Calculated properties

Calculations on Cs₂OsO₂F₄ (C2/m) with DFT (r2SCAN) yield a unit cell volume (Z = 2) of 338.7 Å³.

Calculations on Nb₂P (Pmma) with DFT (r2SCAN) yield a unit cell volume of 862.4 Å³ and a number of formula units Z of 18.

Calculations on CdZn₃Se₂STe (Cm) with DFT (r2SCAN) yield a unit cell volume of 396.3 Å³, a number of formula units Z of 2 and a volume per atom of 24.77 Å³.

With AM05, we obtain for KIrS₂ (P3̄m1) a cell volume (Z = 1) of 80.16 Å³.